Calculations on AuCuIn2Bi4 [P3m1] with PBEsol yield a conventional cell volume (Z = 1) of 213.9 Å³ and a volume per atom of 26.74 Å³.
Calculations on MgZnSi2P3N [P1] with PBE yield a conventional cell volume (Z = 2) of 279.7 Å³ and a volume per atom of 17.48 Å³.
Calculations on La3In [P6_3/mmc] with PET-OMat-S (machine-learned potential) yield a conventional cell volume of 264.3 Å³, a number of formula units Z of 2 and a volume per atom of 33.04 Å³.
With r2SCAN, we obtain for BeCd4Te5 [I-4] a conventional cell volume of 644.6 Å³ and a number of atoms in the cell of 20.
With r2SCAN, we obtain for rhombohedral K2Sn2O3 a conventional cell volume (hexagonal axes, Z = 3) of 446.9 Å³ and a volume per atom of 21.28 Å³.
With r2SCAN, we obtain for Pd3AgAu3 [P6_3/m] a conventional cell volume of 229.2 Å³, a number of atoms in the cell of 14 and a volume per atom of 16.37 Å³.
Calculations on CaGeTe2 [R-3m] with PBEsol yield a conventional cell volume (hexagonal axes) of 344.9 Å³, a number of atoms in the cell of 12 and a volume per atom of 28.74 Å³.
Calculations on HfSn2PtSe8 [P2/m] with vdW-DF2 yield a conventional cell volume (12 atoms) of 342.4 Å³ and a volume per atom of 28.54 Å³.
Calculations on Mg6RhAg [I4/mmm] with HSE06 yield a conventional cell volume (Z = 2) of 309.5 Å³.
With r2SCAN+SOC, we obtain for NaLuTe2 [P63/mmc] a conventional cell volume (Z = 2) of 249.8 Å³.
Calculations on Ba3ZrTi2O9 [Pmm2] with rigid-ion Morse (force field) (remark: doubtful) yield a conventional cell volume (Z = 1) of 203.0 Å³ and a volume per atom of 13.54 Å³.
With HSE06, we obtain for Ag2SrCdCl6 [R3] a conventional cell volume (hexagonal axes, Z = 3) of 796.6 Å³ and a volume per atom of 26.55 Å³.
Calculations on WTaNbMo3 [Cmm2] with r2SCAN+rVV10 yield a conventional cell volume of 195.0 Å³ and a number of formula units Z of 2.
With MACE-MPA-0 (machine-learned potential), we obtain for Fe5Co2Pd [R3m] a conventional cell volume (hexagonal axes, Z = 3) of 294.9 Å³.
Calculations on BaCdIn3 [I4mm] with WC yield a conventional cell volume of 282.9 Å³ and a number of atoms in the cell of 10.
With PBE0, we obtain for BaY2ZnO5 [Pnma] a conventional cell volume (36 atoms) of 496.1 Å³.